DFT results

formula & space group & system & theory & result \\
\hline
Ba$_3$Nb$_{1.5}$As$_{0.5}$O$_8$ & R$\bar{3}$m & random alloy & r2SCAN & mixing energy per atom (ΔE$_{mix}$) 1.3 meV atom⁻¹; enthalpic interaction parameter 0.044 eV per shared site; crystallographic density D$_x$ 5.39 g/cc; volume expansion relative to Vegard's rule -0.1 % \\
Pd$_{1-x}$Al$_x$ (x = 0.508) & Fm$\bar{3}$m & random alloy & r2SCAN & mixing energy per atom (ΔE$_{mix}$) -653.6 meV atom⁻¹; enthalpic interaction parameter -2.615 eV per shared site; spin magnetisation per atom 0.00 μB per atom; crystallographic density D$_x$ 7.43 g/cc; volume expansion relative to Vegard's rule -4.3 % \\
Ca$_2$Ge$_{0.75}$Si$_{0.25}$O$_4$ & Pnma & random alloy & r2SCAN & mixing energy per atom (ΔE$_{mix}$) 1.2 meV atom⁻¹; enthalpic interaction parameter 0.045 eV per shared site; crystallographic density D$_x$ 3.42 g/cc; volume expansion relative to Vegard's rule 0.0 % \\
(Y$_x$La$_{1-x}$)$_2$O$_3$ (x = 0.375) & Ia$\bar{3}$ & random alloy & r2SCAN & mixing energy per atom (ΔE$_{mix}$) 22.9 meV atom⁻¹; enthalpic interaction parameter 0.244 eV per shared site; crystallographic density D$_x$ 5.62 g/cc; volume expansion relative to Vegard's rule 0.0 % \\
(Nb$_x$Ti$_{1-x}$)$_2$AlC (x = 0.25) & P6$_3$/mmc & random alloy & r2SCAN & mixing energy per atom (ΔE$_{mix}$) -10.2 meV atom⁻¹; enthalpic interaction parameter -0.109 eV per shared site; crystallographic density D$_x$ 4.66 g/cc; volume expansion relative to Vegard's rule -0.1 % \\